DFT results

compound, space group, method, result
Ag1 Bi2 Pd9, "P4/mmm, no. 123", r2SCAN, compression modulus 147 GPa
ScZrAl, P4/nmm, r2SCAN, ⟨V_Bader⟩(Sc) 16.2 Å3; ⟨V_Bader⟩(Zr) 20.1 Å3; ⟨V_Bader⟩(Al) 25.3 Å3